At the MVS level, KLiTlBi [R3m] shows a mean electron effective mass of 0.29 electron masses. At the r²SCAN+U level, warwickite-type CoFeO(BO$_3$) shows a mean electron effective mass of 5.20 electron masses. At the DFT (r2SCAN) level, Cr(Se2O5)(SeO4) [Cc] shows a mean electron effective mass of 1.80 electron masses. According to r²SCAN+rVV10, Zn2(TeO3)Cl2 [Pccn] has a mean electron effective mass of 6.00 electron masses.